formula	space group	system	method	remark	result
KHfF5 (potassium hafnium fluoride)	C222_1, #20	-	r²SCAN+rVV10	-	E_form -3.83 eV/atom
intermetallic AuZn	Pm-3m, #221	on the lattice of CuZn	RPBE	without LO-TO splitting	maximum zone-center phonon frequency (no LO-TO splitting) 212 cm-1
Th2Ni3S2 (thorium nickel sulfide)	P2_1/m, #11	species: S	r²SCAN	-	energy to release solid elemental sulfur 2.98 eV per S atom; mass of sulfur liberated in step 1 relative to initial sample mass 2.7 %
intermetallic AuCd	P6_3/mmc, #194	on the lattice of AuSn	r²SCAN	-	lowest zone-center optical phonon frequency (negative if imaginary) 72.26 cm-1; ab-plane electron-phonon resistivity at 300 K 6.270 uOhm cm; ρ_ph(300 K) along c 6.803 uOhm cm; electron-phonon coupling strength λ 0.287; electronic mean free path at T = 300 K 22.08 nm